DFT results

C8H8N2O2 in No. 2
functional: r²SCAN+rVV10 shifted to the HSE06 gap
absorption threshold for vertical transitions at α = 1 μm⁻¹: 3.86 eV
computed absorption onset energy minus bandgap: 0.00 eV
absorption threshold for vertical transitions at α = 10 μm⁻¹: 3.91 eV
direct absorption coefficient at 589 nm: 0.00 per μm
ideal solar cell efficiency for a 0.5 μm thick absorber with direct absorption only: 0.1 %

amorphous silicon lanthanum oxynitride (Si0.94La0.06O0.237N1.156)
functional: r²SCAN+rVV10
remark: a learned potential made the glass
ρ: 3.296 g/cm³
modulus of elasticity: 213.510 GPa
mean cation coordination number: 4.220
average nearest-neighbor bond length: 1.826 Å
formation energy per atom: -1.397 eV per atom